Calculated properties

We ran r2SCAN on Ca2CuWO6 in P21/c and found that its E_form is -2.5 eV atom⁻¹.

When HfVCAs in P6₃mc, no. 186 is calculated with r2SCAN, the CIELAB lightness L* is 74, the a* is 2, the CIELAB b* is 1 and the C* is 2.

When a (001)-oriented surface of thulium rhodium germanide Tm₂RhGe₂ in C2/m, no. 12 is calculated with r2SCAN, the work function is 3.7 eV.

When the Ti-W-Rh compound Ti₆W₅Rh in Immm, no. 71 is calculated with r2SCAN, the V/N is 16 A^3/atom.

When a Se atom occupying an Ir lattice site (Se_Ir) in pyrite iridium oxide (substituted fraction x = 1/16) is calculated with HSE06, the density of states within about 0.4 eV of the Fermi energy is 0.437 states/eV per atom.

When V₆GeAs in Pm3̄, no. 200 is calculated with r2SCAN, the Re(ε) at 633 nm is 3.7 and the imaginary part of the dielectric function at 633 nm is 35.

We ran WC on the Mn-Co-Zn compound MnCoZn₂ in I4/mmm, no. 139 (9 GPa) and found that its density of states within about 0.2 eV of the Fermi energy is 0.570 states/eV per atom, its ⟨vF⟩ is 4.277 10⁵ m/s, its spin polarization near the Fermi level is -37.08 % and its largest single-site spin moment (m_max) is 3.030 μ_B.

We ran r2SCAN on the barium tantalum oxide Ba₂Ta₂O₇ in Cmcm, no. 63 and found that its cv at 298 K is 0.293 kJ/(kg K).

When K2HfO3 in P63/mcm is calculated with r2SCAN, the B0 is 86 GPa.

When C₁₀H₁₂N₆O₂ in P2₁/c, no. 14 is calculated with r2SCAN + spin-orbit coupling, the r²SCAN bandgap including SOC is 3.61 eV.

When NaYGeO4 in Pnma is calculated with r2SCAN shifted to the HSE06 gap, the long-wavelength refractive index is 1.72, the high-frequency dielectric constant is 2.96, the n at 589 nm is 1.74, the double refraction at long wavelengths is 0.028, the birefringence Δn at 589 nm is 0.029 and the Vd is 50.

When the Ti-Co-In compound Ti₄CoIn₃ in P4/mmm, no. 123 is calculated with r2SCAN, the mean Bader effective charge QB of Ti is 0.97 e, the mean Bader effective charge QB of Co is -1.37 e and the mean Bader effective charge QB of In is -0.83 e.